Computed values

Formula	Space group	Functional	⟨d⟩ from the Au site to its 4 NNs [Å]
Au2Al2S3Se	C2	r2SCAN meta-GGA	2.669